{"formula": "orthorhombic Co₂ZrHf₃", "sg": "Fmm2", "xc": "r2SCAN", "Zr-site Vzz [×10²¹ V/m²]": 9.08, "quadrupole asymmetry parameter for zirconium": 0.71, "size of the Zr NMR quadrupolar coupling CQ [MHz]": 38.6, "highest NQR transition frequency for Zr [MHz]": 10.7, "Co-site Vzz [×10²¹ V/m²]": -2.18, "quadrupole asymmetry parameter for cobalt": 0.16}
{"formula": "orthorhombic Rh₅Ta₂Ge", "sg": "Pbam", "xc": "r2SCAN", "Ta-site Vzz [×10²¹ V/m²]": -7.05, "quadrupole asymmetry parameter for tantalum": 0.27, "size of the Ta NMR quadrupolar coupling CQ [MHz]": 541, "highest NQR transition frequency for Ta [MHz]": 115, "Ge-site Vzz [×10²¹ V/m²]": 6.80, "quadrupole asymmetry parameter for germanium": 0.53}
{"formula": "monoclinic V₃LiOF₁₁", "sg": "P2₁", "xc": "r²SCAN+U+rVV10", "Li-site Vzz [×10²¹ V/m²]": 0.068, "quadrupole asymmetry parameter for lithium": 0.29, "size of the Li NMR quadrupolar coupling CQ [MHz]": 0.066, "highest NQR transition frequency for Li [MHz]": 0.033, "O-site Vzz [×10²¹ V/m²]": 2.88, "quadrupole asymmetry parameter for oxygen": 0.59}
{"formula": "monoclinic FrSbCl₄", "sg": "C2/m", "xc": "r²SCAN+rVV10", "Fr-site Vzz [×10²¹ V/m²]": 8.69, "quadrupole asymmetry parameter for francium": 0.26, "Sb-site Vzz [×10²¹ V/m²]": -13.9, "quadrupole asymmetry parameter for antimony": 0.07, "size of the Sb NMR quadrupolar coupling CQ [MHz]": 183, "highest NQR transition frequency for Sb [MHz]": 54.8}